Q: What does DFT (PBEsol) give for TaNbP2 (P4/mmm)?
A: The formation energy from the elements is -0.59 eV atom⁻¹.

Q: What does r2SCAN meta-GGA give for KY2SbSe2 (P-3m1)?
A: The formation energy from the elements is -1.82 eV atom⁻¹.

Task: estimate the DFT (PBE) result for LaAl6 (Pm-3m).
Answer: formation energy from the elements 0.51 eV atom⁻¹

Task: estimate the r²SCAN+D4 result for C4H6S6 (C2).
Answer: formation energy from the elements 0.04 eV atom⁻¹

Q: What does r2SCAN meta-GGA give for Sc6Co2In (Immm)?
A: The formation energy from the elements is -0.28 eV atom⁻¹.

Task: estimate the r2SCAN meta-GGA result for Co3SnGe2 (P6/mmm).
Answer: formation energy from the elements -0.06 eV atom⁻¹

Task: estimate the LAK result for zircon-type HfSiO4 (remark: doubtful: it includes the strain energy of another functional's geometry).
Answer: formation energy from the elements -3.54 eV atom⁻¹
Measurements on it find a formation enthalpy of -2050.6 kJ/mol (hafnon (zircon structure), 298 K, drop solution calorimetry).

Task: estimate the r2SCAN meta-GGA result for AuBe5-type HfNi5.
Answer: formation energy from the elements -0.32 eV atom⁻¹

Task: estimate the DFT (PBEsol) result for CaMgPd2H6 (Fm-3m).
Answer: formation energy from the elements -0.41 eV atom⁻¹

Q: What does DFT (PBE) give for Li3AlN2 (I-42d)?
A: The formation energy from the elements is -0.80 eV atom⁻¹.
In the lab, Li3AlN2 (cubic, Ia-3) shows a formation enthalpy of -567.8 kJ/mol (298 K, oxide melt solution calorimetry).

Q: What does r²SCAN+rVV10 give for V3RhH (P42/mmc)?
A: The formation energy from the elements is -0.30 eV atom⁻¹.

Task: estimate the PBE+D3(BJ) result for LiO3Br (R3m) (remark: doubtful: it includes the strain energy of another functional's geometry).
Answer: formation energy from the elements -0.60 eV atom⁻¹
Measurements on LiO3Br (phase not stated) find a formation enthalpy of -82.93 kcal/mol (298 K).

Q: What does r2SCAN meta-GGA give for Na2LiDyCl6 (R3)?
A: The formation energy from the elements is -2.30 eV atom⁻¹.

Q: What does r2SCAN meta-GGA give for Na5LaP8O24 (P422)?
A: The formation energy from the elements is -2.51 eV atom⁻¹.

Task: estimate the r²SCAN+rVV10 result for Mo2Te3Se (R3m).
Answer: formation energy from the elements -0.41 eV atom⁻¹

Task: estimate the r2SCAN meta-GGA result for Ni2ZrGe (P6_3/mmc).
Answer: formation energy from the elements -0.64 eV atom⁻¹